| compound | symmetry | functional | calculated total gap width in the non-metallic spin channel [eV] |
|---|---|---|---|
| Ca$_{2}$CoO$_{6}$Rh | #2 | DFT (r2SCAN) | 0.72 |
| K$_{2}$Se$_{6}$U$_{2}$Zr | #12 | r2SCAN+rVV10 | 2.28 |